Task: estimate the DFT (PBE) result for HfS<sub>2</sub> (hafnium disulfide) (P2<sub>1</sub>/c).
Answer: conventional cell volume 242.5 Å³, number of formula units Z 4 and volume per atom 20.21 Å³

Task: estimate the r2SCAN+rVV10 result for AsN (arsenic nitride) (P2<sub>1</sub>3).
Answer: cell volume (Z = 4) 109.0 Å³

Task: estimate the DFT (r2SCAN) result for PbSnSe<sub>2</sub> (R3m).
Answer: unit-cell volume (hexagonal axes) 357.5 Å³ and number of formula units Z 3

Q: What does DFT (r2SCAN) give for MgSc2Se4 (Imma)?
A: The volume of the conventional unit cell is 649.0 Å³ and the number of atoms in the cell is 28.

Q: What does DFT (LDA) give for SnSb2Te4 (R-3m)?
A: The conventional cell volume (hexagonal axes, 21 atoms) is 647.2 Å³.

Q: What does DFT (r2SCAN) give for RhCuAl<sub>2</sub> (Fm-3m)?
A: The cell volume (Z = 4) is 210.4 Å³.

Q: What does DFT (PBEsol) give for NaNbO<sub>3</sub> (sodium niobate) (R3c)?
A: The cell volume (hexagonal axes, Z = 6) is 357.6 Å³.

Task: estimate the GFN1-xTB (tight binding) result for PbSi<sub>5</sub>C<sub>3</sub>Ge<sub>3</sub> (P3m1).
Answer: unit-cell volume (Z = 1) 212.8 Å³

Task: estimate the DFT (r2SCAN) result for La<sub>16</sub>Au<sub>24</sub>Al<sub>7</sub>At (Cm).
Answer: cell volume 2352 Å³, number of formula units Z 2 and volume per atom 24.50 Å³

Task: estimate the r2SCAN+rVV10 result for C<sub>10</sub>H<sub>6</sub>ClNO (P2<sub>1</sub>/c).
Answer: conventional cell volume (Z = 4) 766.8 Å³ and volume per atom 10.09 Å³

Task: estimate the DFT (PBE) result for RuNiCuAl2 (I4mm).
Answer: unit cell volume (10 atoms) 131.2 Å³

Task: estimate the r2SCAN+rVV10 result for NiPtS<sub>2</sub> (Pm).
Answer: unit cell volume 1302 Å³ and number of formula units Z 20

Q: What does DFT (PBEsol) give for CsCl-type PdLi (Pm-3m)?
A: The unit-cell volume is 25.77 Å³ and the number of atoms in the cell is 2.

Task: estimate the DFT (r2SCAN) result for La2GdMg3Ir2Pd (Amm2).
Answer: conventional cell volume 400.5 Å³, number of atoms in the cell 18 and volume per atom 22.25 Å³

Q: What does SCAN+rVV10 give for CsLiZnS<sub>2</sub> (I-4m2)?
A: The volume of the unit cell (Z = 2) is 225.9 Å³.

Task: estimate the DFT (PBE) result for NaLuO<sub>2</sub> (I4<sub>1</sub>/amd).
Answer: cell volume 203.7 Å³ and number of atoms in the cell 16

Task: estimate the DFT (r2SCAN) result for Ba2ThS6 (P42/nmc).
Answer: unit cell volume 492.7 Å³ and number of atoms in the cell 18

Q: What does DFT (PBEsol) give for GaSc<sub>3</sub>N<sub>4</sub> (C2/m)?
A: The volume of the conventional unit cell is 172.9 Å³ and the number of formula units Z is 2.

Q: What does r2SCAN+rVV10 give for CuPd3O8 (C2/m)?
A: The unit cell volume (Z = 2) is 266.2 Å³.

Q: What does HSE06+D3 give for C<sub>4</sub>H<sub>12</sub>Br<sub>6</sub>O<sub>4</sub>Ta<sub>2</sub> (P-1)?
A: The volume of the conventional unit cell is 430.7 Å³ and the number of atoms in the cell is 28.

Q: What does r2SCAN+rVV10 give for In2GeSe4 (C2/m)?
A: The volume of the unit cell is 348.5 Å³ and the number of formula units Z is 2.

Task: estimate the hybrid DFT (HSE06) result for PtNi (P213).
Answer: volume of the unit cell (8 atoms) 113.0 Å³ and volume per atom 14.13 Å³

Task: estimate the MACE-MPA-0 (machine-learned potential) result for Ti5Al2CN2 (R-3m).
Answer: conventional cell volume (hexagonal axes, Z = 3) 380.2 Å³

Q: What does r2SCAN+rVV10 give for BiRhTe (P2<sub>1</sub>3)?
A: The unit cell volume is 279.5 Å³ and the number of formula units Z is 4.

Q: What does PET-OMAD-S (machine-learned potential) give for Pt3Cu2 (R-3m)?
A: The unit-cell volume (hexagonal axes) is 206.4 Å³ and the number of formula units Z is 3.

Task: estimate the PET-MAD-S 1.6 (machine-learned potential) result for ilmenite-type magnesium metagermanate (R-3).
Answer: unit cell volume (hexagonal axes) 291.4 Å³, number of formula units Z 6 and volume per atom 9.713 Å³

Q: What does DFT (PBEsol) give for TiNb<sub>3</sub>Mo<sub>2</sub>C<sub>3</sub> (P3m1)?
A: The cell volume (9 atoms) is 117.5 Å³ and the volume per atom is 13.06 Å³.

Task: estimate the hybrid DFT (HSE06) result for Li<sub>4</sub>MgO<sub>3</sub> (Ibca).
Answer: unit cell volume 581.1 Å³ and number of formula units Z 8

Q: What does PBE+D3(BJ) give for Zn<sub>6</sub>P<sub>3</sub>Br<sub>2</sub>Cl (P31m)?
A: The unit cell volume (12 atoms) is 276.3 Å³.

Task: estimate the MACE-MPA-0 (machine-learned potential) result for NaBaPbNbO<sub>6</sub> (F-43m).
Answer: cell volume V (Z = 4) 591.3 Å³

Task: estimate the SCAN result for TiVNbN<sub>3</sub> (P3m1).
Answer: volume of the unit cell (Z = 1) 57.56 Å³ and volume per atom 9.593 Å³

Q: What does hybrid DFT (HSE06) give for Ba<sub>4</sub>C<sub>2</sub>N<sub>4</sub>Br<sub>2</sub>ICl (P1)?
A: The cell volume is 382.9 Å³ and the number of atoms in the cell is 14.